DFT results

NaCaBiCl6 in P-31c, No. 163 by HSE06 => calculated Eg^dir 5.14 eV, calculated fundamental gap including spin–orbit effects 4.02 eV, calculated minimum direct band gap with spin-orbit coupling 4.05 eV
NaYMgCl6 in P-31c by HSE06 => calculated Eg^dir 6.45 eV, calculated fundamental gap including spin–orbit effects 6.35 eV